Antisite tellurium on the cadmium sublattice in MgCd₇Te₈ (F-43m) (Wyckoff site 4b, x = 0.5, y = 0.5, z = 0.5, growth conditions minimizing the defect formation energy) was studied in r²SCAN+rVV10 with HSE06 band edges, where its charge-state +2 formation energy (EF at the VB maximum) equals 0.83 eV, its charge-state +1 formation energy (EF at the VB maximum) equals 1.02 eV, its charge-state 0 formation energy (EF at the VB maximum) equals 1.62 eV, its charge-state -1 formation energy (EF at the VB maximum) equals 3.01 eV and its charge-state -2 formation energy (EF at the VB maximum) equals 4.44 eV. Within r²SCAN, Ti₂GeO₆ (Ibam) is found to have a density of states effective mass for electrons of 2.8 m_e, a Nc at 300 K of 1.2e+20 cm^-3, an energy distance from the lowest conduction band to the next of 0.00 eV, a mh* of 5.6 m_e, a hole DOS mass mdh of 8.8 m_e and a valence-band effective DOS at 300 K of 6.5e+20 cm^-3.